{"formula": "HfIr on amorphous ZrO2", "xc": "r2SCAN with HSE06 band edges", "remark": "a learned potential made the glass; doubtful", "EF − Ev at the interface [eV]": 4.081}
{"formula": "hexagonal NbAuS2", "sg": "P-6m2", "case": "(10-10) slab, outermost layer AuS2, subsurface Nb", "xc": "DFT-r2SCAN", "workfunction [eV]": 5.98}
{"formula": "hexagonal GaNiU", "sg": "P-62m", "lab value": "density 11.6 g/cm³ (300 K)", "xc": "DFT-r2SCAN", "theoretical density [g/cm³]": 11.7}
{"formula": "Sr2YPt4Ga3", "sg": "P-4m2", "xc": "DFT-r2SCAN", "electronic DOS at the Fermi energy [per eV per atom]": 0.55}